First-principles data

| Formula | Space group | System | Method | Remark | Result |
|---|---|---|---|---|---|
| Li$_{2}$FeO$_{3}$ | C2/m, no. 12 | - | r2SCAN+U | - | energy above hull 1 meV/atom; density 3.80 g/cm³ |
| Cd4Se3S | Pmn21 | N on S's site, in the growth that favours it most | r2SCAN+rVV10 with HSE06 band edges | further charges may be stable | formation energy with Fermi level in mid gap 2.86 eV |
| CaAs$_{4}$ | P4$_{1}$2$_{1}$2, no. 92 | - | r2SCAN+rVV10 | - | electron density of states mass 1.9 m_e; effective density of conduction states at 300 K 6.4e+19 per cm³; distance to the next conduction band 0.16 eV; hole mass 2.2 m_e; hole density of states mass 4.1 m_e; effective density of valence states at 300 K 2.1e+20 per cm³ |
| MgIn2Se4 | R-3m | - | HSE06+SOC | - | undoped Seebeck coefficient (900 K) -575 μV/K |